r²SCAN+rVV10 gives monoclinic Na3HoCl6 [P2_1/c] a unit cell volume of 482.4 Å³, a number of atoms in the cell of 20 and a volume per atom of 24.12 Å³.
RPBE predicts that hexagonal Mn2SbAs [P-6m2] has a unit cell volume of 76.58 Å³ and a number of formula units Z of 1.
r²SCAN+rVV10 predicts that monoclinic YLiGa [C2/m] has a unit cell volume (12 atoms) of 246.4 Å³.
OFR2 gives tetragonal Ti4CoPd [P4/mmm] a unit cell volume of 89.08 Å³ and a number of formula units Z of 1.
PBEsol predicts that tetragonal Sc2Ag3 [I4/mmm] has a unit cell volume (10 atoms) of 186.0 Å³.
r²SCAN+D3(BJ) predicts that Bi2In2GaSbSe9 [Cm] has a unit cell volume (30 atoms) of 795.5 Å³.
TM predicts that tetragonal Nb2Cu [I4/mcm] has a unit cell volume of 190.3 Å³ and a number of formula units Z of 4.
Stillinger-Weber (force field) predicts that trigonal CdHgSSe [P3m1] has a unit cell volume of 105.5 Å³ and a number of formula units Z of 1.